{"formula": "Ir2Rh7", "sg": "No. 162", "xc": "r2SCAN", "colour CIELAB (L*)": 92, "colour CIELAB (a*)": -1, "colour CIELAB (b*)": 3, "colour CIELAB (C*)": 3}